Mo2W3Ta3 [Immm] / DFT (r2SCAN) / V_zz at the Mo nucleus: 1.44 ×10²¹ V/m² / Mo-site field-gradient asymmetry parameter: 0.79 / Mo quadrupolar coupling constant C_Q (absolute value): 0.764 MHz / Mo NQR frequency ν_NQR (highest line): 0.209 MHz
PdTaHf2 [P4/mmm] / DFT (r2SCAN) / elastic stiffness constant C11: 207 GPa / elastic stiffness constant C12: 132 GPa / elastic stiffness constant C13: 144 GPa / elastic stiffness constant C33: 156 GPa / elastic stiffness constant C44: 83.3 GPa / elastic stiffness constant C66: 71.1 GPa
GaNaTe2 [P-4m2], -0.5% biaxial strain in the (001) plane / DFT (r2SCAN) / median optical transition energy: 4.695 eV / strain energy: 0.351 meV/atom / average in-plane stress (σ_xx + σ_yy)/2 (tensile > 0): -0.279 GPa
NbHfSiN [R3m] / GAM (remark: doubtful: it relaxed to a cell whose proportions differ from the given one's by over 8%) / enthalpy of formation: -0.5 eV/atom